Simulation summary

We ran DFT-r2SCAN on hexagonal MgB2 and found that its unit cell volume is 28.63 Å³ and its number of atoms in the cell is 3. We ran DFT (LDA) on RuVSi (F-43m, No. 216) and found that its unit cell volume is 177.3 Å³, its number of formula units Z is 4 and its volume per atom is 14.77 Å³.